DFT-r2SCAN predicts that Co3Pt2Al3 (space group R-3m) has a conventional cell volume (hexagonal axes, 24 atoms) of 319.2 Å³.

r2SCAN+U predicts that alpha-KGdW has a conventional cell volume of 644.2 Å³ and a number of formula units Z of 4.